First-principles data

HSE06 run on hafnium zirconium nitride Hf₁₁Zr₇N₂₄ [Amm2, orthorhombic] finished: cell volume V = 1004 Å³, number of atoms in the cell = 84
r2SCAN run on Ta4GaC3 [P63/mmc] finished: unit cell volume = 202.9 Å³, number of formula units Z = 2
r²SCAN+rVV10 run on yttrium magnesium phosphide Y₂MgP [R3̄m, rhombohedral] finished: unit cell volume (hexagonal axes, Z = 3) = 325.9 Å³, volume per atom = 27.16 Å³
r2SCAN run on MgZn₅Se₄Te₂ [P31m, trigonal] finished: cell volume V = 302.8 Å³, number of atoms in the cell = 12
r2SCAN run on VW₃ intermetallic [Fm3̄m, cubic] finished: unit cell volume = 243.5 Å³, number of atoms in the cell = 16
PET-MAD-S 1.6+D3(BJ) (machine-learned potential) run on Al₄N₃F₃ [C2, monoclinic] finished: cell volume V = 191.7 Å³, number of formula units Z = 2, volume per atom = 9.587 Å³
PBEsol run on Ir₄Ag₂Rh intermetallic [Cmcm, orthorhombic] finished: unit cell volume (28 atoms) = 411.9 Å³
B3LYP run on Ba₃Gd₂P₄S₁₆ [Pbcn, orthorhombic] finished: unit-cell volume (100 atoms) = 2752 Å³
optB86b-vdW run on BaPtSi3 [I4mm] finished: cell volume (10 atoms) = 196.5 Å³
r2SCAN run on strontium platinum rhodium oxide SrPtRh₂O₆ [Cmcm, orthorhombic] finished: conventional cell volume (Z = 4) = 560.8 Å³
CHGNet 0.3.0 (machine-learned potential) run on wurtzite ZnTe finished: unit cell volume (4 atoms) = 118.5 Å³
rVV10 run on VSTe [P2/m, monoclinic] finished: unit-cell volume (6 atoms) = 131.2 Å³
HSE06 run on TaNi intermetallic [P4/nmm, tetragonal] finished: unit cell volume = 56.92 Å³, number of atoms in the cell = 4
PBEsol run on BaSbAs [P3m1] finished: cell volume V = 93.72 Å³, number of atoms in the cell = 3, volume per atom = 31.24 Å³
rigid-ion Morse (force field) run on nickel magnesium oxide Ni₃MgO₄ [Pm3̄n, cubic] finished: unit cell volume (Z = 2) = 176.0 Å³
r2SCAN run on thallium barium niobium oxide TlBa₂Nb₃O₁₀ [P4/mmm, tetragonal] finished: volume of the unit cell = 244.6 Å³, number of atoms in the cell = 16
r²SCAN+rVV10 run on ScNiAg₃Bi₃ intermetallic [P3m1, trigonal] finished: volume of the unit cell (16 atoms) = 359.8 Å³
r²SCAN+rVV10 run on BaBi2Ru8O24 [R-3] finished: unit cell volume (hexagonal axes) = 1382 Å³, number of atoms in the cell = 105, volume per atom = 13.16 Å³
MACE-MPA-0 (machine-learned potential) run on ScIn2B3N6 [P31m] finished: unit cell volume (12 atoms) = 123.3 Å³
PET-MAD-S 1.6+D3(BJ) (machine-learned potential) run on BiTeF [P6₃mc, hexagonal] finished: unit cell volume (Z = 2) = 162.4 Å³, volume per atom = 27.07 Å³
PBEsol run on ZrSiC₂ [P3m1, trigonal] finished: unit cell volume (Z = 1) = 52.70 Å³
r²SCAN+SOC run on TiNi₃Li₂ intermetallic [P4/mmm, tetragonal] finished: cell volume V (6 atoms) = 70.43 Å³, volume per atom = 11.74 Å³
r²SCAN+rVV10 run on MoCo₃ intermetallic [Pm3̄m, cubic] finished: unit-cell volume (Z = 1) = 44.82 Å³, volume per atom = 11.21 Å³
r2SCAN run on Ti5Si3N [P63/mcm] finished: cell volume (Z = 2) = 244.4 Å³, volume per atom = 13.58 Å³
r²SCAN+rVV10 run on cesium rubidium oxide Cs₁₄Rb₄O₇ [P3̄, trigonal] finished: unit-cell volume (25 atoms) = 1170 Å³, volume per atom = 46.80 Å³
r²SCAN+rVV10 run on BeGeF₄ [P2₁, monoclinic] finished: volume of the conventional unit cell (12 atoms) = 156.1 Å³
r2SCAN run on lithium lanthanum nitride LiLaN₂ [Amm2, orthorhombic] finished: unit cell volume = 103.4 Å³, number of atoms in the cell = 8, volume per atom = 12.93 Å³
HSE06 run on ZnInGa3 [Cm] finished: volume of the conventional unit cell (10 atoms) = 200.3 Å³
r²SCAN+rVV10 run on mercury aluminum selenide HgAl₂Se₄ [Fd3̄m, cubic] finished: volume of the conventional unit cell = 1276 Å³, number of formula units Z = 8
PBEsol run on Ba₄Se₃S [Pm3̄m, cubic] finished: unit cell volume = 275.6 Å³, number of formula units Z = 1
PBEsol run on indium scandium aluminum nitride In₄ScAlN₆ [P3m1, trigonal] finished: cell volume V (12 atoms) = 172.9 Å³
PET-OMAD-S (machine-learned potential) run on aluminum gallium boride AlGaB₄ [Immm, orthorhombic] finished: conventional cell volume = 108.5 Å³, number of atoms in the cell = 12